## Sr₂Pb (Fm3̄m, cubic)
r²SCAN+rVV10 results
cell volume V: 515.2 Å³
number of formula units Z: 4

## SrV2MoO8 (C2/m)
MACE-MPA-0 (machine-learned potential) results
unit-cell volume (Z = 2): 379.9 Å³
volume per atom: 15.83 Å³

## Mn₂CrHf₂N₅ (P1, triclinic)
r²SCAN+rVV10 results
unit cell volume (10 atoms): 107.7 Å³

## W₃IrPt₂ (P4/mmm, tetragonal)
DFT (PBEsol) results
unit-cell volume (6 atoms): 89.86 Å³